First-principles data

r²SCAN run on Pt-Ag-Zn compound PtAg2Zn (space group P4/mmm) finished: hull distance = 124 meV per atom, cohesive energy per atom = 3.41 eV atom⁻¹, density of states at the Fermi level = 0.23 per eV per atom, bare Sommerfeld coefficient = 2.16 mJ/(mol K²), calculated density = 12.61 g/cm3, formation enthalpy with spin-orbit coupling = -0.174 eV atom⁻¹
r2SCAN, quasi-harmonic to first order, at constant pressure, with the electrons' part, if any run on FeSi4P4 (space group P1) finished: r2SCAN isobaric heat capacity at 300 K = 180.9 J/(mol K)